Computed values

r²SCAN predicts that Y4Mg3Fe (space group P4/mmm) has a ρλ along the most favorable axis of 18.9 ×10⁻¹⁶ Ω m².